DFT results

## La2O3 (01-11) [P-3m1]/Cs2O (0001) [R-3m] interface
r2SCAN+rVV10 results
ideal work of separation: 0.279 J m-2
closest atomic contact across the interface: 3.29 Å
dipole potential step across the interface: 0.460 eV

## Ta (110) [Im-3m]/SrGd2O4 (100) [Pnma] interface, fit 2
r2SCAN+rVV10 results
remark: this method failed a lab check: work of separation
ideal work of separation: 1.19 J m-2

## Pt (001) on ZrO2-terminated BaZrO3 (001)
r2SCAN+rVV10 results
remark: this method failed a lab check: a work of adhesion's change between two substrates
ideal work of separation: 1.60 J m-2
work of adhesion (capped at twice the metal surface energy): 1.60 J m-2
θc: 111 degrees

## Y2O3 (110) [Ia-3]/Si (110) [Fd-3m] interface
r2SCAN+rVV10 results
ideal work of separation: 2.04 J m-2
closest atomic contact across the interface: 1.71 Å
dipole potential step across the interface: -3.42 eV

## Ta (110) [Im-3m]/BaSi2O5 (100) [Pnma] interface
r2SCAN+rVV10 results
remark: this method failed a lab check: work of separation
ideal work of separation: 0.466 J m-2

## P42/mnm SnO2(100) on P42/nmc ZrO2(001)
r2SCAN+rVV10 results
ideal work of separation: 1.94 J m-2
closest atomic contact across the interface: 2.00 Å
dipole potential step across the interface: 0.67 eV

## Cs2PtCl6 (111) [Fm-3m]/BaNiF6 (11-20) [R-3m] interface
r2SCAN+rVV10 results
ideal work of separation: 0.304 J m-2
closest atomic contact across the interface: 2.75 Å
dipole potential step across the interface: -0.707 eV

## LaFeO3 (001) [Pnma]/Ba3V2O8 (01-12) [R-3m] interface
r2SCAN+rVV10 results
ideal work of separation: 1.29 J m-2
closest atomic contact across the interface: 2.44 Å
dipole potential step across the interface: 0.90 eV

## SrCuAs (10-12) [P6_3/mmc]/WSe2 (0001) [P6_3/mmc] interface, fit 2
r2SCAN+rVV10 results
ideal work of separation: 0.493 J m-2
closest atomic contact across the interface: 2.86 Å
dipole potential step across the interface: -0.637 eV

## TiB2 (10-11) [P6/mmm]/NbN (10-10) [P-6m2] interface, fit 2
r2SCAN+rVV10 results
ideal work of separation: 2.83 J m-2
closest atomic contact across the interface: 1.51 Å
contact potential difference (CPD): -1.03 eV

## Ru (0001) on polar orthorhombic hafnia-type ZrO2 (210)
r2SCAN+rVV10 results
remark: this method failed a lab check: a work of adhesion's change between two substrates
ideal work of separation: 1.34 J m-2
work of adhesion (capped at twice the metal surface energy): 1.34 J m-2
θc: 126 degrees

## C2/m BaBiO3(010) on Imma Zn2SnO4(100) [spinel (110)]
r2SCAN+rVV10 results
ideal work of separation: 2.01 J m-2
closest atomic contact across the interface: 2.00 Å
dipole potential step across the interface: -0.933 eV